DFT results

crystal & system & method & remark & result \\
\hline
arsenic substituted for germanium or silicon at the interface of Si$_{0.75}$Ge$_{0.25}$ grown on Si(001) & impurity sheet density 1.69×10¹⁴ cm⁻² & DFT (r2SCAN) & the alloy is an ordered stand-in & E(Si site, interior of Si) − E(main interface site) 0.01 eV; relative energy ΔE (Si site, Si atomic layer 6, main interface site = 0) 0.01 eV; E(Si site, 3rd atomic layer of Si) − E(main interface site) 0.00 eV; substitutional impurity energy in the second atomic plane of silicon, referenced to the principal interface site 0.00 eV; energy on the substitutional site in the first atomic layer of Si relative to the main interface site 0.04 eV; substitutional impurity energy on the germanium site in the second atomic plane of Si$_{0.75}$Ge$_{0.25}$, referenced to the principal interface site 0.01 eV \\
C49-TiSi$_{2}$(021)/Si(110) interface with interstitial Cu & impurity sheet density 1.19×10¹⁴ cm⁻² & hybrid DFT (HSE06) & another sort of site lies lower; the contact is strongly strained; an idealized interface; the same calculation in r2SCAN failed its lab check & interstitial site energy in the bulk-like region of Si, referenced to the main interfacial site 2.04 eV; ΔE (interface interstitial minus main interface site) 0.00 eV; interstitial site energy inside C49-TiSi$_{2}$, referenced to the main interface site 1.80 eV \\
O as an interstitial at the interface of NiSi(212) on Si(001) & 1.69×10¹⁴ per cm² & hybrid DFT (HSE06) & another sort of site lies lower; the contact is strongly strained; an idealized interface; the same calculation in r2SCAN failed its lab check & interstitial site energy in the bulk-like region of Si, referenced to the main interfacial site 0.74 eV; ΔE (interface interstitial minus main interface site) 0.00 eV; energy of an interstitial in NiSi away from the interface, relative to the main interface site 3.21 eV \\
Be in place of Ga at the interface of Pt(001) on GaAs(001) & 1.56×10¹⁴ per cm² & DFT (r2SCAN) & a nearly equal site gives another shift; a lone dopant may differ; an idealized interface; this method failed its lab check on Si and Ge & E(Ga site, bulk GaAs) − E(main interface site) 0.45 eV; energy at the Ga site in the seventh atomic layer of GaAs relative to the main interface site 0.32 eV; relative energy (substituting for Ga in atomic layer 3 of GaAs, vs. main interface site) 0.04 eV; total energy with the impurity replacing Ga in the first atomic layer of GaAs minus that with it at the main interface site 0.00 eV \\
Y-for-W substitution at the WSi$_{2}$/Si interface, WSi$_{2}$(110) ∥ Si(111) & impurity sheet density 1.95×10¹⁴ cm⁻² & DFT (r2SCAN) & the contact is strongly strained; a lone dopant may differ; an idealized interface; this method failed its lab check & interstitial site energy in the bulk-like region of Si, referenced to the main interfacial site 2.32 eV; substitutional impurity energy on the tungsten site in the second atomic plane of WSi$_{2}$, referenced to the principal interface site 0.00 eV; E(W site, bulk WSi$_{2}$) − E(main interface site) 2.24 eV \\
Mg-on-Al or Mg-on-Ga substitutional defect at the interface of AlN on (0001) GaN & impurity sheet density 2.85×10¹⁴ cm⁻² & hybrid DFT (HSE06) & - & E(Ga site, bulk GaN) − E(main interface site) 0.06 eV; total energy with the impurity replacing Ga in the first atomic layer of GaN minus that with it at the main interface site 0.00 eV; E(Al site, bulk AlN) − E(main interface site) 0.23 eV \\
Au(001)/β-Ga$_{2}$O$_{3}$(100) contact with an interfacial H interstitial & impurity sheet density 2.83×10¹⁴ cm⁻² & DFT (r2SCAN) & a lone dopant may differ; an idealized interface; this method failed its lab check on Si and Ge & ΔE of the interstitial in bulk beta-Ga$_{2}$O$_{3}$ vs. the main interface site 1.25 eV; ΔE (interface interstitial minus main interface site) 0.00 eV; interstitial site energy in the bulk-like region of Au, referenced to the main interfacial site 0.69 eV \\
O_i at the GaP/Si(001) heterointerface & impurity sheet density 1.69×10¹⁴ cm⁻² & hybrid DFT (HSE06) & - & interstitial site energy in the bulk-like region of Si, referenced to the main interfacial site 0.20 eV; ΔE (interface interstitial minus main interface site) 0.00 eV; energy of an interstitial in GaP away from the interface, relative to the main interface site 1.59 eV \\